Simulation summary

Calculations on SnCdLi2TeSe3 (Cm) with PBEsol yield a volume of the conventional unit cell of 431.4 Å³ and a number of formula units Z of 2.
With PET-OMAD-S+D3(BJ) (machine-learned potential), we obtain for Mg3PAs (Cmme) a volume of the conventional unit cell of 429.7 Å³ and a number of formula units Z of 4.
With PBE, we obtain for InBr (indium(I) bromide) (Cmcm) a volume of the conventional unit cell (Z = 4) of 273.2 Å³.
With r²SCAN, we obtain for hexagonal hafnium diboride a volume of the conventional unit cell (3 atoms) of 29.74 Å³.
Calculations on NbTiGe2As2 (P4mm) with PBEsol yield a volume of the conventional unit cell (6 atoms) of 98.34 Å³.
With PBE, we obtain for BaB2Se4 (P4/nbm) a volume of the conventional unit cell (Z = 2) of 353.5 Å³ and a volume per atom of 25.25 Å³.
With r²SCAN, we obtain for NdTc4Si2 (Cmmm) a volume of the conventional unit cell (14 atoms) of 235.2 Å³ and a volume per atom of 16.80 Å³.
With PBEsol, we obtain for AuNiO2 (P-4m2) a volume of the conventional unit cell of 94.37 Å³, a number of formula units Z of 2 and a volume per atom of 11.80 Å³.
Calculations on Al4Ag4CaSr (Imma) with r²SCAN yield a volume of the conventional unit cell of 853.0 Å³ and a number of formula units Z of 4.
With PBE, we obtain for Cd6Co8FeNd3 (Cmmm) a volume of the conventional unit cell (36 atoms) of 644.0 Å³ and a volume per atom of 17.89 Å³.
Calculations on Sr8Cu4(NO4)(AsO4)7 (Pm) with r2SCAN+U yield a volume of the conventional unit cell of 783.1 Å³, a number of atoms in the cell of 52 and a volume per atom of 15.06 Å³.
With PET-OMAD-S (machine-learned potential), we obtain for Li4HI3 (Pm-3m) a volume of the conventional unit cell of 186.5 Å³ and a number of atoms in the cell of 8.
With OFR2, we obtain for Nb2Hf2CN3 (Pmmm) a volume of the conventional unit cell of 89.60 Å³ and a number of atoms in the cell of 8.
Calculations on Zn4SeS3 (P-43m) with r2SCAN+D4 yield a volume of the conventional unit cell (8 atoms) of 160.8 Å³.
Calculations on PtIrCu2 (R3m) with PBEsol yield a volume of the conventional unit cell (hexagonal axes) of 157.8 Å³, a number of atoms in the cell of 12 and a volume per atom of 13.15 Å³.
Calculations on CdCo2O4 (cadmium cobaltite) (Pmmn) with r²SCAN yield a volume of the conventional unit cell (28 atoms) of 295.6 Å³.
Calculations on InGa3Se4 (Pm) with r2SCAN+rVV10 yield a volume of the conventional unit cell (16 atoms) of 411.5 Å³.
With PBE+D3(BJ), we obtain for V4HfS5Se5 (P3m1) a volume of the conventional unit cell (15 atoms) of 278.0 Å³.
With AM05, we obtain for Ir3La (R-3m) a volume of the conventional unit cell (hexagonal axes) of 648.4 Å³, a number of formula units Z of 9 and a volume per atom of 18.01 Å³.
Calculations on MoSrLiF6 (P312) with r2SCAN+U yield a volume of the conventional unit cell of 130.0 Å³ and a number of atoms in the cell of 9.
Calculations on PbZn2YMg (I-4m2) with LDA yield a volume of the conventional unit cell (Z = 2) of 204.0 Å³ and a volume per atom of 20.40 Å³.
Calculations on A15 AuV3 with r²SCAN yield a volume of the conventional unit cell (Z = 2) of 113.4 Å³.
With r²SCAN, we obtain for Cs3BO3 (cesium orthoborate) (P63/m) a volume of the conventional unit cell of 415.6 Å³, a number of atoms in the cell of 14 and a volume per atom of 29.68 Å³.
With rVV10, we obtain for CsHI2 (C2/c) a volume of the conventional unit cell of 708.1 Å³ and a number of formula units Z of 4.
With r2SCAN+rVV10, we obtain for ZnTcZrLu (P4mm) a volume of the conventional unit cell of 75.28 Å³, a number of atoms in the cell of 4 and a volume per atom of 18.82 Å³.
Calculations on GaNaCs2F6 (Fm-3m) with GAM yield a volume of the conventional unit cell (40 atoms) of 698.7 Å³.
Calculations on PdSc3N (Cmcm) with r²SCAN yield a volume of the conventional unit cell (Z = 4) of 332.8 Å³ and a volume per atom of 16.64 Å³.
Calculations on CoHfSi (Pnma) with r²SCAN yield a volume of the conventional unit cell (Z = 4) of 172.0 Å³.
With rVV10, we obtain for WTaSSe3 (P3m1) a volume of the conventional unit cell of 128.5 Å³, a number of formula units Z of 1 and a volume per atom of 21.42 Å³.
With r²SCAN, we obtain for PtYAsO6 (P312) a volume of the conventional unit cell of 106.6 Å³ and a number of atoms in the cell of 9.
With r²SCAN, we obtain for RbAlSi (P-6m2) a volume of the conventional unit cell (Z = 1) of 91.12 Å³.
Calculations on ScSb3Se4Te2 (Pm) with HSE06+D3(BJ) yield a volume of the conventional unit cell (Z = 1) of 264.7 Å³.